Computed values

formula & space group & case & observed & method & remark & result \\
\hline
TiNi2Ga/InGaAs2 (001) stack & - & - & - & r²SCAN & - & interfacial energy 0.83 J/m2 \\
orthorhombic Ti2Zn3In3 & No. 47 & - & - & r²SCAN & - & λ at the reflectance dip 450 nm; reflectance at the local minimum of the reflection spectrum 41 % \\
a-HZO (Hf:Zr = 59:41) & - & - & - & r²SCAN+rVV10 & a learned potential made the glass & κ_min (Cahill-Pohl, 300 K) 0.97 W m-1 K-1; high-temperature minimum thermal conductivity (Cahill model) 1.1 W m-1 K-1; longitudinal sound velocity 5.20 km/s; transverse sound velocity 2.69 km/s \\
monoclinic La2ZnGe2 & No. 12 & - & - & r²SCAN & - & average QTAIM charge of La 1.40 e; average QTAIM charge of Zn -0.31 e; average QTAIM charge of Ge -1.24 e \\
monoclinic WO2 & - & - & formation enthalpy -570 kJ/mol (298 K) & PBE & - & formation energy -1.90 eV atom⁻¹ \\
HfZnIn2 & P4/mmm & - & - & PBEsol & - & formation energy -0.18 eV atom⁻¹ \\
ZrCoGe3 & Pbcm & - & - & r²SCAN & - & calculated energy band gap 0.00 eV \\
bilayer with BiTeBr on top of WSe2 & - & - & - & HSE06 with r²SCAN's spin-orbit shift & unreliable, as it has next to no gap & calculated bandgap of WSe2 1.72 eV \\
TiGeO4 & I-4m2 & -1.2% biaxial strain in the (110) plane & - & PBEsol & - & softest optical mode frequency at q = 0 (negative if unstable) 183.1 1/cm; direction-averaged optical dielectric constant 5.323; mean long-wavelength refractive index 2.307 \\
TiNiCuSi2 & I-4m2 & - & - & r²SCAN & - & softest optical mode frequency at q = 0 (negative if unstable) 163.2 1/cm \\
orthorhombic LiY(CN2)2 & No. 60 & - & - & r²SCAN & - & bulk modulus 40 GPa \\
tetragonal BaCaSc2F10 & No. 139 & - & - & r²SCAN & - & constant-volume specific heat capacity at 298 K 0.649 J/g·K \\